| Formula | Symmetry | Theory | Result |
|---|---|---|---|
| orthorhombic CuIr<sub>2</sub>La<sub>2</sub>Si<sub>3</sub> | Amm2 | r2SCAN | convex hull distance ΔE<sub>hull</sub> 0.0 meV/atom; atomization energy per atom 5.96 eV per atom; density of states at the Fermi level 0.47 per eV per atom; unrenormalised electronic heat capacity coefficient 8.88 mJ/(mol K²); ρ<sub>calc</sub> 8.94 g/cm^3; E<sub>form</sub> (SOC) -0.953 eV per atom |
| tetragonal GaTiRu<sub>2</sub> | P4/mmm | r2SCAN | convex hull distance ΔE<sub>hull</sub> 24 meV/atom; atomization energy per atom 5.69 eV per atom; density of states at the Fermi level 0.65 per eV per atom; unrenormalised electronic heat capacity coefficient 6.16 mJ/(mol K²); ρ<sub>calc</sub> 9.52 g/cm^3 |
| tetragonal Ru<sub>2</sub>ThGeSi | I4mm | r2SCAN | convex hull distance ΔE<sub>hull</sub> 0.0 meV/atom; atomization energy per atom 6.29 eV per atom; density of states at the Fermi level 0.45 per eV per atom; unrenormalised electronic heat capacity coefficient 5.25 mJ/(mol K²); ρ<sub>calc</sub> 10.02 g/cm^3; E<sub>form</sub> (SOC) -0.876 eV per atom |
| monoclinic Al<sub>3</sub>Zn<sub>3</sub>Sc<sub>2</sub> | Pm | r2SCAN | convex hull distance ΔE<sub>hull</sub> 55 meV/atom; atomization energy per atom 3.28 eV per atom; density of states at the Fermi level 0.43 per eV per atom; unrenormalised electronic heat capacity coefficient 8.08 mJ/(mol K²); ρ<sub>calc</sub> 4.59 g/cm^3 |
| tetragonal Al<sub>2</sub>ZrSi | I-4m2 | r2SCAN | convex hull distance ΔE<sub>hull</sub> 52 meV/atom; atomization energy per atom 4.85 eV per atom; density of states at the Fermi level 0.21 per eV per atom; unrenormalised electronic heat capacity coefficient 2.00 mJ/(mol K²); ρ<sub>calc</sub> 4.38 g/cm^3 |
| tetragonal MgSc<sub>2</sub>SiC | P4/mmm | r2SCAN | convex hull distance ΔE<sub>hull</sub> 23 meV/atom; atomization energy per atom 4.98 eV per atom; density of states at the Fermi level 0.09 per eV per atom; unrenormalised electronic heat capacity coefficient 1.05 mJ/(mol K²); ρ<sub>calc</sub> 3.05 g/cm^3 |
| rhombohedral Cu<sub>2</sub>NiY | R3m | r2SCAN | convex hull distance ΔE<sub>hull</sub> 69 meV/atom; atomization energy per atom 4.34 eV per atom; density of states at the Fermi level 0.50 per eV per atom; unrenormalised electronic heat capacity coefficient 4.72 mJ/(mol K²); ρ<sub>calc</sub> 6.98 g/cm^3 |
| orthorhombic Zn<sub>5</sub>Ba<sub>2</sub>Ge<sub>3</sub> | Ibam | r2SCAN | convex hull distance ΔE<sub>hull</sub> 16 meV/atom; atomization energy per atom 2.72 eV per atom; density of states at the Fermi level 0.30 per eV per atom; unrenormalised electronic heat capacity coefficient 7.1 mJ/(mol K²); ρ<sub>calc</sub> 6.32 g/cm^3 |
| W2N3 | P31 | r2SCAN | convex hull distance ΔE<sub>hull</sub> 0.0 meV/atom; atomization energy per atom 6.62 eV per atom; density of states at the Fermi level 0.03 per eV per atom; unrenormalised electronic heat capacity coefficient 0.35 mJ/(mol K²); ρ<sub>calc</sub> 12.51 g/cm^3; E<sub>form</sub> (SOC) -0.535 eV per atom |
| orthorhombic Sn<sub>3</sub>In<sub>3</sub>U<sub>2</sub> | Pmmm | r2SCAN | convex hull distance ΔE<sub>hull</sub> 0.0 meV/atom; atomization energy per atom 3.79 eV per atom; density of states at the Fermi level 0.57 per eV per atom; unrenormalised electronic heat capacity coefficient 10.72 mJ/(mol K²); ρ<sub>calc</sub> 9.67 g/cm^3; E<sub>form</sub> (SOC) -0.296 eV per atom |
| Sr2RhPdAl4 | Amm2, orthorhombic | r2SCAN | convex hull distance ΔE<sub>hull</sub> 13 meV/atom; atomization energy per atom 4.11 eV per atom; density of states at the Fermi level 0.44 per eV per atom; unrenormalised electronic heat capacity coefficient 8.32 mJ/(mol K²); ρ<sub>calc</sub> 4.58 g/cm^3 |
| FePd12Ga3 | P4/mmm | r2SCAN | convex hull distance ΔE<sub>hull</sub> 49 meV/atom; atomization energy per atom 4.27 eV per atom; density of states at the Fermi level 0.75 per eV per atom; unrenormalised electronic heat capacity coefficient 28.3 mJ/(mol K²); ρ<sub>calc</sub> 10.97 g/cm^3 |
| tetragonal IrRuNaP<sub>2</sub> | I-4m2 | r2SCAN | convex hull distance ΔE<sub>hull</sub> 0.0 meV/atom; atomization energy per atom 4.95 eV per atom; density of states at the Fermi level 0.24 per eV per atom; unrenormalised electronic heat capacity coefficient 2.85 mJ/(mol K²); ρ<sub>calc</sub> 8.01 g/cm^3; E<sub>form</sub> (SOC) -0.683 eV per atom |
| La5Fe2Al3 | Cmcm | r2SCAN | convex hull distance ΔE<sub>hull</sub> 97 meV/atom; atomization energy per atom 4.17 eV per atom; density of states at the Fermi level 0.79 per eV per atom; unrenormalised electronic heat capacity coefficient 18.5 mJ/(mol K²); ρ<sub>calc</sub> 5.54 g/cm^3 |
| Ti4In3Ga | P4/mmm | r2SCAN | convex hull distance ΔE<sub>hull</sub> 18 meV/atom; atomization energy per atom 3.92 eV per atom; density of states at the Fermi level 0.53 per eV per atom; unrenormalised electronic heat capacity coefficient 10.00 mJ/(mol K²); ρ<sub>calc</sub> 6.90 g/cm^3 |
| monoclinic V<sub>3</sub>TlS<sub>5</sub> | C2/m | r2SCAN | convex hull distance ΔE<sub>hull</sub> 10 meV/atom; atomization energy per atom 4.54 eV per atom; density of states at the Fermi level 0.16 per eV per atom; unrenormalised electronic heat capacity coefficient 3.33 mJ/(mol K²); ρ<sub>calc</sub> 4.98 g/cm^3; E<sub>form</sub> (SOC) -1.096 eV per atom |